We ran r2SCAN on Sc6Sb5Se in C2/m, #12 and found that its density is 5.39 g/cm³, its energy above competing phases is 3 meV/atom, its cohesive energy is 4.53 eV/atom and its states at Fermi level is 0.229 per eV per atom. We ran r2SCAN+rVV10 on Sb4As2Se3 in P-3m1, #164 and found that its density is 5.96 g/cm³, its energy above competing phases is 24 meV/atom, its cohesive energy is 2.97 eV/atom and its states at Fermi level is 0.08 per eV per atom.